We ran r2SCAN on tetragonal Sc₂ZrNbO [P4/mmm, #123] and found that its resistivity–mean free path product along the worst axis is 16.9 ×10⁻¹⁶ Ω m².

We ran r2SCAN on orthorhombic Ni₅CuB₂ [Immm, #71] and found that its resistivity–mean free path product along the worst axis is 14.6 ×10⁻¹⁶ Ω m².

We ran r2SCAN on orthorhombic Er₃Pt₂Ga₉ [Immm, #71] and found that its resistivity–mean free path product along the worst axis is 35.0 ×10⁻¹⁶ Ω m².

We ran r2SCAN on MnRu3Si2 [P4/mmm] and found that its resistivity–mean free path product along the worst axis is 37.6 ×10⁻¹⁶ Ω m².

We ran r2SCAN on Sc2HfCo2 [C2/c] and found that its resistivity–mean free path product along the worst axis is 25.3 ×10⁻¹⁶ Ω m².

We ran r2SCAN on monoclinic MgNi₃Al₉ [C2/m, #12] and found that its resistivity–mean free path product along the worst axis is 19.9 ×10⁻¹⁶ Ω m².

When orthorhombic Sr₂Ag₃Au [Fmmm, #69] is calculated with r2SCAN, the resistivity–mean free path product along the worst axis is 25.8 ×10⁻¹⁶ Ω m².

When La2Pt2Au [P4/mbm] is calculated with r2SCAN, the resistivity–mean free path product along the worst axis is 18.5 ×10⁻¹⁶ Ω m².

When HfRuPdGa [I-4m2] is calculated with r2SCAN, the resistivity–mean free path product along the worst axis is 106 ×10⁻¹⁶ Ω m².

We ran r2SCAN on tetragonal Y₂Ni₃PdP₄ [P-4m2, #115] and found that its resistivity–mean free path product along the worst axis is 37.6 ×10⁻¹⁶ Ω m².

When Y5In [P4/mmm] is calculated with r2SCAN, the resistivity–mean free path product along the worst axis is 130 ×10⁻¹⁶ Ω m².

When rhombohedral BaNi₂Ir [R3m, #160] is calculated with r2SCAN, the resistivity–mean free path product along the worst axis is 227 ×10⁻¹⁶ Ω m² and the charge-current spin polarization Pj is 82 %.